Formula, Space group, Method, Remark, Result
MgCoMn3O8, P63mc, SevenNet-l3i5 (machine-learned potential), not the ground state, unit-cell volume 278.0 Å³; number of atoms in the cell 26; volume per atom 10.69 Å³
LiBa2AgAs2, P-6m2, PBEsol0, -, cell volume V (Z = 1) 159.0 Å³
WMoSeTe2S, P3m1, rev-vdW-DF2, -, unit cell volume 132.0 Å³; number of formula units Z 1
ZrSi3, Cmcm, DFT-r2SCAN, -, volume of the unit cell 265.1 Å³; number of formula units Z 4